DFT results

- fcc Cu, biaxially strained by +1.5% in the (001) plane: GGA-PBE product of resistivity and electron mean free path in the ab plane 6.789 10⁻¹⁶ Ω m², ρλ figure of merit for c-axis transport 6.889 10⁻¹⁶ Ω m², E(ε) − E(0) 1.159 meV atom⁻¹, mean biaxial stress (tension positive) 1.249 GPa